crystal & symmetry & case & method & result \\
\hline
Ni3GaGe3 & R-3, no. 148 & - & DFT-r2SCAN & states at the Fermi level per eV per atom of its element (Ni 3d) 0.27; states at the Fermi level per eV per atom of its element (Ga 4s) 0.045; states at the Fermi level per eV per atom of its element (Ga 4p) 0.14; states at the Fermi level per eV per atom of its element (Ge 4s) 0.032; states at the Fermi level per eV per atom of its element (Ge 4p) 0.17 \\
AgCrO2 (silver chromium dioxide) & P2/c, no. 13 & at 300 K & r2SCAN+U & frequency below which heat is carried in 100 nm grains (50%) 157 cm-1; frequency below which heat is carried in 100 nm grains (90%) 315 cm-1 \\